When Ba₂Fe₃O₈ (space group P1̄, triclinic) is calculated with r²SCAN+U, the formation energy from the elements is -1.97 eV atom⁻¹.
When hexagonal yttrium oxysulfide (space group P3̄m1, trigonal) is calculated with HSE06, the formation energy from the elements is -3.38 eV atom⁻¹.
When Sc4Sb2AsSe (space group P2/m) is calculated with r²SCAN, the formation energy from the elements is -1.42 eV atom⁻¹.
When WRuCoSi3 (space group Pmm2) is calculated with vdW-DF-cx (remark: doubtful: it includes the strain energy of another functional's geometry), the formation energy from the elements is -0.26 eV atom⁻¹.